Mn3Re3Cd2Ge4 [Cmmm] | MACE-MPA-0 (machine-learned potential) | unit-cell volume (Z = 2) 424.6 Å³
Al3As2Sb [I-4m2] | PET-OMat-S (machine-learned potential) | unit cell volume 307.9 Å³ | number of formula units Z 2 | volume per atom 25.66 Å³
Hf2LiIn [P4/mmm] | rSCAN | cell volume 78.28 Å³ | number of formula units Z 1
RbTaCl6 [R-3m] | HSE06 (remark: doubtful: two programs disagree under PBEsol) | conventional cell volume (hexagonal axes, 24 atoms) 755.8 Å³ | volume per atom 31.49 Å³
Ni2Sb2Se5 [C2/m] | r2SCAN+rVV10 | volume of the conventional unit cell 777.2 Å³ | number of atoms in the cell 36
MgCd2Se3 [Cmc21] | r2SCAN+rVV10 | unit cell volume 661.2 Å³ | number of formula units Z 4
PdSeO4 [C2/c] | PBEsol | unit cell volume 380.2 Å³ | number of formula units Z 4 | volume per atom 15.84 Å³
PbGeCSi [R3m] | SevenNet-l3i5 (machine-learned potential) | unit cell volume (hexagonal axes, 12 atoms) 223.7 Å³
Hf3Co6B3Si2Ge [Fmm2] | HSE06 | unit cell volume 696.4 Å³ | number of formula units Z 4
GaSc2N3 [P-3m1] | PET-OMAD-S (machine-learned potential) | unit-cell volume 63.33 Å³ | number of formula units Z 1 | volume per atom 10.56 Å³
HfTiCl8 [P2] | PBE+D3(BJ) | unit-cell volume 261.7 Å³ | number of formula units Z 1
Hf3Zr3GaSb2 [P-62m] | PET-OMAD-S (machine-learned potential) | unit cell volume 189.0 Å³ | number of formula units Z 1
HfNbSe4 [P-3m1] | rVV10 | unit cell volume 290.7 Å³ | number of atoms in the cell 12
Co4IrAl5 [P4/mmm] | PBEsol | unit cell volume (10 atoms) 117.2 Å³
RbBrF [I4/mmm] | PBEsol | unit cell volume (Z = 4) 314.6 Å³
MgZnSe2 [P3m1] | PBE | unit-cell volume 101.1 Å³ | number of formula units Z 1 | volume per atom 25.27 Å³
CoGaAl2 [Cmcm] | HSE06 | unit cell volume (16 atoms) 222.2 Å³
Ge3SeTe2 [Immm] | AM05 | unit cell volume 302.5 Å³ | number of atoms in the cell 12
Ga4BP5 [R3m] | LDA | unit-cell volume (hexagonal axes, 30 atoms) 545.4 Å³
GaAlAs2 [Pmn21] | PBEsol | unit cell volume 182.0 Å³ | number of formula units Z 2
CoNiP [P4/nmm] | r2SCAN | unit cell volume (6 atoms) 63.97 Å³
PbSn2SSe2 [P3m1] | LDA | unit cell volume (Z = 1) 151.6 Å³
CSi5 [P3m1] | LDA | unit-cell volume (6 atoms) 96.87 Å³ | volume per atom 16.14 Å³
NaK2Cl3 [I4/mmm] | r2SCAN | cell volume 341.2 Å³ | number of formula units Z 2